| formula | space group | case | theory | remark | result |
|---|---|---|---|---|---|
| intermetallic CuAu2AgIn | P3m1 | - | r2SCAN | - | lowest ω_opt(Γ) (< 0 if imaginary) 45.58 cm-1 |
| wurtzite cadmium oxide | - | uniaxially strained by -1% along [1-100] | SOGGA | - | lowest ω_opt(Γ) (< 0 if imaginary) 52.91 cm-1 |
| KBr2 (potassium bromide) | C2/m | +4.5% biaxial strain in (100), no Poisson relaxation | r2SCAN | - | lowest ω_opt(Γ) (< 0 if imaginary) 28.69 cm-1 |
| KAgBiCl6 | C2 | - | PBEsol | - | lowest ω_opt(Γ) (< 0 if imaginary) 19.90 cm-1 |
| ZrHf3CN3 | I4mm | - | PET-OMat-S (machine-learned potential) | - | lowest ω_opt(Γ) (< 0 if imaginary) 113.5 cm-1 |
| intermetallic Mg2PtPd | Cmmm | - | PBEsol | - | lowest ω_opt(Γ) (< 0 if imaginary) 57.62 cm-1; electron-phonon interaction constant lambda 0.115; electron mean free path (EMFP) at room temperature 47.26 nm |
| PbGa2Te4 (lead gallium telluride) | Cccm | - | PET-OMat-S (machine-learned potential) | - | lowest ω_opt(Γ) (< 0 if imaginary) -25.41 cm-1 |
| NaK3TiS4 (sodium potassium titanium sulfide) | P-43m | at the lattice parameters of NaAg3TiS4 | r2SCAN | - | lowest ω_opt(Γ) (< 0 if imaginary) -160.5 cm-1; mean high-frequency relative permittivity 3.919; orientationally averaged refractive index in the long-wavelength limit 1.980; optical anisotropy Δn (ne − no) 0.000 |
| Ni3Ir3Ge2Si | P-62m | - | MACE-MPA-0 (machine-learned potential) | - | lowest ω_opt(Γ) (< 0 if imaginary) 73.93 cm-1 |
| VSe | P63/mmc | -0.8% biaxial strain in the (0001) plane | MACE-MPA-0 (machine-learned potential) | not the ground state | lowest ω_opt(Γ) (< 0 if imaginary) 160.3 cm-1 |
| Sc2AlN3 (scandium aluminum nitride) | Pmmm | - | r2SCAN | - | lowest ω_opt(Γ) (< 0 if imaginary) 16.94 cm-1 |
| CdMgSi2As4 | I-4 | uniaxially strained by -1.2% along [110] | PBEsol | - | lowest ω_opt(Γ) (< 0 if imaginary) 54.51 cm-1 |